DFT results

Q: What does PBEsol+DMFT give for MoZr2Ge2 in P4/mbm?
A: The electronic heat capacity coefficient γ is 3.655 mJ/(mol K²).